Crystal  Space group  System  Method  Result
HoMn6Sn6  P6/mmm  -  r2SCAN meta-GGA  heat capacity C_v at 50 K 121 J/(mol K); heat capacity C_v at 100 K 234 J/(mol K); heat capacity C_v at 200 K 296 J/(mol K); heat capacity C_v at 298 K 311 J/(mol K); heat capacity C_v at 600 K 321 J/(mol K); heat capacity C_v at 1000 K 324 J/(mol K)
Al2Ta6O11  P-3m1  -  first-order quasi-harmonic phonons in HSE06 (with r2SCAN's k-mesh correction)  mean linear thermal expansivity α_V/3 at room temperature from HSE06 3.9 ppm/K; mean linear thermal expansion coefficient from 300 to 1000 K calculated with HSE06 5.0 ppm/K; thermodynamic Grüneisen parameter at room temperature calculated with the HSE06 hybrid functional 0.96; HSE06 thermal pressure coefficient at room temperature 2.54 MPa/K; HSE06-calculated bulk modulus in the Reuss approximation at room temperature 217.5 GPa; HSE06 isobaric heat capacity at room temperature 353 J/(mol K)
LaRhPN  P4/nmm  -  r2SCAN meta-GGA  distance to the convex hull 0.0 meV atom⁻¹; E_coh per atom 5.77 eV atom⁻¹; DOS at the Fermi level 0.42 per eV per atom; unenhanced Sommerfeld coefficient γ 4.00 mJ/(mol K²); density 7.53 g/cc
MgRuPtAl  F-43m  -  PBEsol+DMFT  Sommerfeld constant 3.180 mJ/(mol K²)
Au5Sn with 6/20 substitution of Au atoms by Pd and 2/4 substitution of Sn atoms by Ga  -  -  r2SCAN meta-GGA  (V_compound − V_elements)/V_elements -4.30 %; formation energy (E_form) -0.1880 eV/atom; energy relative to competing phases 0.0714 eV/atom
elemental manganese (Mn)  P63/mmc  (0001)-oriented surface, 5.9 Å thick layer  PBEsol+DMFT  Sommerfeld constant 12.45 mJ/(mol K²)
Hf2RuRh  Fm-3m  -  PET-OMAD-S (machine-learned potential)  minimum optical phonon frequency ω_min at the Γ point (imaginary modes negative) 145.8 cm-1; average linear thermal expansion coefficient at room temperature 8.088 ppm/K; mode-averaged Grüneisen parameter at room temperature 1.908; Cp (300 K) 97.80 J/(mol K); entropy at 298.15 K 153.68 J/(mol K)
Mg3PtGa3  C2/m  -  r2SCAN meta-GGA  distance to the convex hull 39 meV atom⁻¹; E_coh per atom 3.19 eV atom⁻¹; DOS at the Fermi level 0.26 per eV per atom; unenhanced Sommerfeld coefficient γ 4.27 mJ/(mol K²); density 6.25 g/cc; energy of formation including the spin-orbit interaction -0.421 eV atom⁻¹
NiCuIn  Imma  at a pressure of 4.5 GPa  PBEsol+DMFT  Sommerfeld constant 5.271 mJ/(mol K²)
Rb2KEuI6  C2/m  -  r2SCAN+rVV10  distance to the convex hull 56 meV atom⁻¹; E_coh per atom 2.93 eV atom⁻¹; DOS at the Fermi level 0.33 per eV per atom; unenhanced Sommerfeld coefficient γ 7.8 mJ/(mol K²); density 3.94 g/cc; energy of formation including the spin-orbit interaction -1.554 eV atom⁻¹
Au3NbSe2Te2  Cmm2  -  DFT (PBEsol)  minimum optical phonon frequency ω_min at the Γ point (imaginary modes negative) 36.65 cm-1; average linear thermal expansion coefficient at room temperature 8.692 ppm/K; mode-averaged Grüneisen parameter at room temperature 0.637; Cp (300 K) 193.04 J/(mol K); entropy at 298.15 K 348.16 J/(mol K)
BeSnP2  I-42d  -  r2SCAN meta-GGA  300 K volume 20.06 Å^3/atom; density ρ at room temperature 3.93 g/cc; static bulk modulus B_0 79 GPa; inverse compressibility at 0 K 77 GPa; inverse compressibility at room temperature 77 GPa; heat capacity at constant pressure (T = 300 K) 82.0 J/(mol K)
WMn2Si  Fm-3m  -  DFT-LDA  minimum optical phonon frequency ω_min at the Γ point (imaginary modes negative) 186.7 cm-1; average linear thermal expansion coefficient at room temperature 6.341 ppm/K; mode-averaged Grüneisen parameter at room temperature 1.890; Cp (300 K) 89.16 J/(mol K); entropy at 298.15 K 93.88 J/(mol K)
CuVF6  P-1  -  r2SCAN meta-GGA  heat capacity C_v at 50 K 30.4 J/(mol K); heat capacity C_v at 100 K 77.6 J/(mol K); heat capacity C_v at 200 K 135.2 J/(mol K); heat capacity C_v at 298 K 163.2 J/(mol K); heat capacity C_v at 600 K 188.8 J/(mol K); heat capacity C_v at 1000 K 195.2 J/(mol K)
NbIr4  I4/m  -  PBEsol+DMFT  Sommerfeld constant 9.640 mJ/(mol K²)
AgNi2Ga  P4/mmm  constrained to the PdNi2Ga lattice  PBEsol+DMFT  Sommerfeld constant 4.732 mJ/(mol K²)
LaRuB4  Pbam  -  r2SCAN meta-GGA  distance to the convex hull 95 meV atom⁻¹; E_coh per atom 6.35 eV atom⁻¹; DOS at the Fermi level 0.12 per eV per atom; unenhanced Sommerfeld coefficient γ 1.68 mJ/(mol K²); density 7.03 g/cc
Hf6CoSb2  P-62m  -  r2SCAN meta-GGA  distance to the convex hull 0.0 meV atom⁻¹; E_coh per atom 5.84 eV atom⁻¹; DOS at the Fermi level 0.54 per eV per atom; unenhanced Sommerfeld coefficient γ 11.43 mJ/(mol K²); density 12.42 g/cc; energy of formation including the spin-orbit interaction -0.515 eV atom⁻¹
La2NiP2  I4/mmm  biaxially strained by +1.5% in the (100) plane  PBEsol+DMFT  Sommerfeld constant 4.375 mJ/(mol K²)
brannerite-type ZnV2O6  C2/m  -  r2SCAN meta-GGA  phonon entropy S_ph(50 K) 11.7 J/(mol K); phonon entropy S_ph(100 K) 43.2 J/(mol K); phonon entropy S_ph(200 K) 112.5 J/(mol K); phonon entropy S_ph(298 K) 171.0 J/(mol K); phonon entropy S_ph(600 K) 301.5 J/(mol K); phonon entropy S_ph(1000 K) 408.6 J/(mol K)
Y6P2Te3S  C2/m  -  r2SCAN+rVV10  distance to the convex hull 18 meV atom⁻¹; E_coh per atom 5.51 eV atom⁻¹; DOS at the Fermi level 0.37 per eV per atom; unenhanced Sommerfeld coefficient γ 10.4 mJ/(mol K²); density 5.51 g/cc; energy of formation including the spin-orbit interaction -1.864 eV atom⁻¹
LaMgCu2Ga2  P-3m1  -  r2SCAN meta-GGA  distance to the convex hull 53 meV atom⁻¹; E_coh per atom 3.60 eV atom⁻¹; DOS at the Fermi level 0.55 per eV per atom; unenhanced Sommerfeld coefficient γ 7.80 mJ/(mol K²); density 6.31 g/cc
La2MgRh4Si3  P-4m2  -  r2SCAN meta-GGA  distance to the convex hull 11 meV atom⁻¹; E_coh per atom 5.52 eV atom⁻¹; DOS at the Fermi level 0.71 per eV per atom; unenhanced Sommerfeld coefficient γ 16.8 mJ/(mol K²); density 7.35 g/cc
BiInS2  C2/c  -  r2SCAN+rVV10  distance to the convex hull 43 meV atom⁻¹; E_coh per atom 3.38 eV atom⁻¹; DOS at the Fermi level 0.14 per eV per atom; unenhanced Sommerfeld coefficient γ 1.28 mJ/(mol K²); density 6.45 g/cc; energy of formation including the spin-orbit interaction -0.524 eV atom⁻¹